YbLuGa$_{4}$ (Pmmn, No. 59); r2SCAN; volume of the unit cell (12 atoms) 233.9 Å³
LaNiGe2 (Cmcm); r2SCAN; conventional cell volume 309.3 Å³; number of atoms in the cell 16
iron ditelluride (P6$_{3}$/mmc, No. 194); LDA; conventional cell volume 138.5 Å³; number of atoms in the cell 6; volume per atom 23.08 Å³
TiRuTe (F-43m); HSE06; unit cell volume (12 atoms) 222.5 Å³
Pd$_{2}$AuZn (P4/mmm, No. 123); r2SCAN; cell volume 60.96 Å³; number of atoms in the cell 4
GaAlP$_{2}$ (P-4m2, No. 115); PBE+D3(BJ); volume of the conventional unit cell 80.98 Å³; number of formula units Z 1
IrAg2Cu3 (P2/m); r2SCAN+rVV10; volume of the unit cell 81.76 Å³; number of atoms in the cell 6; volume per atom 13.63 Å³
NaGa$_{2}$As$_{2}$ (R-3m, No. 166); r2SCAN; cell volume V (hexagonal axes) 344.1 Å³; number of atoms in the cell 15
lanthanum niobate (Cmc2$_{1}$, No. 36); r2SCAN; cell volume V (24 atoms) 328.3 Å³
Sc4SbTeBr4 (P2/m); r2SCAN; unit cell volume 277.7 Å³; number of atoms in the cell 10
NiVSbO$_{6}$ (Cc, No. 9); SevenNet-l3i5 (machine-learned potential) (remark: not the ground state); conventional cell volume 530.4 Å³; number of atoms in the cell 36
RbLiGeF6 (P312); PET-MAD-S 1.6 (machine-learned potential); unit-cell volume (9 atoms) 138.4 Å³; volume per atom 15.37 Å³
AuAg$_{2}$InSn (Fmm2, No. 42); PBEsol; volume of the unit cell 403.7 Å³; number of atoms in the cell 20
LuMoO$_{4}$Cl (P-1, No. 2); HSE06; cell volume V 236.9 Å³; number of atoms in the cell 14
PbSi$_{4}$C$_{5}$ (I-4m2, No. 119); GFN1-xTB (tight binding); volume of the unit cell 245.4 Å³; number of formula units Z 2
TaMoN2 (P-6); PBEsol; unit cell volume (Z = 3) 131.6 Å³; volume per atom 10.97 Å³